Computed values

HSE06 gives CdZn₄S₂Te₃ [R3m] a calculated smallest direct gap of 1.333 eV.
BEEF-vdW gives GeSi₂ [P-3m1] (+2.4% biaxial strain in the (0001) plane, other dimensions held) a calculated smallest direct gap of 0.296 eV.
r2SCAN predicts that PbCd₂F₆ [C2/m] has a volume of 17.5 Å³ per atom.
r2SCAN gives Cu3Au5 [P4/mmm] an interband ε2 (3 eV) of 7.7 and an interband ε2 (5 eV) of 4.9.
r2SCAN+rVV10 predicts that a-Si–C (58 at.% Si and 42 at.% C, mass density 2.481 g cm⁻³) (remark: a learned potential made the glass) has a Cahill-Pohl minimum thermal conductivity at 300 K of 1.4 W/(m K), a Cahill-Pohl minimum thermal conductivity at high temperature of 2.0 W/(m K), a longitudinal speed of sound of 9.10 km/s and a transverse speed of sound of 5.81 km/s.
PBEsol + spin-orbit coupling gives YTaB4 [P6/mmm] a superconducting temperature at other mu star (0.10) of 0.00 K and a superconducting temperature at other mu star (0.16) of 0.00 K.
r2SCAN+rVV10 gives orthorhombic perovskite BaTiO₃ (010)/α-NaFeO2-type KBiS₂ (10-14) a work of separation of 0.57 J/m², a shortest distance across of 2.28 Å and an interface dipole of -0.05 eV.
r2SCAN+U gives BaU₄O₁₀ [I4/mmm] a net spin moment (with spin-orbit coupling) of 5.51 μB per formula unit.
r2SCAN+rVV10 gives KLu5S8 [C2/m] a hole mass (along b) of 0.65 m_e, a hole mass (at 11° from [101]) of 1.0 m_e and a hole mass (at 24° from c) of 1.9 m_e.
r2SCAN+rVV10 gives Y₅BiSe₄ [C2/m] a colour CIELAB (L*) of 53, a colour CIELAB (a*) of 12, a colour CIELAB (b*) of -3 and a colour CIELAB (C*) of 12.
r2SCAN gives Zn₂GaPN₄ [I-4] an energy of formation of -0.59 eV per atom.
r2SCAN and r2SCAN+rVV10 gives KS3 [P21/c] a highest polar longitudinal frequency of 511 cm-1.
r2SCAN predicts that a neutral Sr monovacancy (V_Sr) in SrCa₂YSe₄ [P2/m] (32-atom cell) has a density of states within about 0.4 eV of the Fermi level of 0.206 states/eV per atom.
r2SCAN + spin-orbit coupling predicts that calcium carbide (CaC₂) [I4/mmm] has a undoped carriers of each sign (900 K) of 6.6e+15 per cm³.
HSE06 predicts that magnesium metaborate (MgB₂O₄) [C2/c] has a lattice thermal conductivity in its best direction at 300 K by the Boltzmann equation in HSE06 of 28.52 W/(m K).
SG4 gives CaMgRh₂N₂ [P4/mmm] an energy of formation of -0.38 eV per atom.
r2SCAN + spin-orbit coupling gives electrons in BaAg2Hg2O4 [P4/nbm] a Seebeck coefficient at 600 K (doping 1e+18 per cm³) of -440 μV/K, a Seebeck coefficient at 600 K (doping 1e+19 per cm³) of -247 μV/K and a Seebeck coefficient at 600 K (doping 1e+20 per cm³) of -91 μV/K.
r2SCAN gives AcPuN₂Br [P2₁/m] a volume of 24.4 Å³ per atom.
r2SCAN gives MnFe3Co8Ga4 [R-3m] a field gradient Vzz (Mn) of -0.05 ×10²¹ V/m², a field gradient's asymmetry (Mn) of 0.00, a quadrupole coupling size (Mn) of 0.436 MHz and a highest NQR line (Mn) of 0.131 MHz.
r2SCAN+rVV10 gives RbPbLaCl₆ [P-31c] a hole mass (in the ab plane) of 19 m_e and a hole mass (along c) of 20 m_e.
r2SCAN predicts that HfMn6Ge6 [P6/mmm] has a nearest neighbours (Mn–Ge) of 2.50 Å, a nearest neighbours (Ge–Ge) of 2.62 Å and a nearest neighbours (Hf–Ge) of 2.75 Å.
r2SCAN with HSE06 band edges predicts that a P monovacancy (V_P) in ZnSiAsP [Cc] has an emission width at 300 K (hole capture at charge -1) of 0.22 eV.
PBEsol predicts that TiVW [P4/nmm] has a lowest optical phonon at the zone centre (negative if imaginary) of 53.54 cm⁻¹, a resistivity from phonons at 300 K (in the basal plane) of 35.35 μΩ cm, a resistivity from phonons at 300 K (along c) of 80.55 μΩ cm, an electron-phonon coupling constant λ of 1.267 and an electrons' mean free path at 300 K of 1.712 nm.
r2SCAN predicts that Sr₂Mg₆Si₃ [P-62m] has a reflectance (450 nm) of 50 %, a reflectance (550 nm) of 49 %, a reflectance (633 nm) of 46 % and a reflectance (650 nm) of 46 %.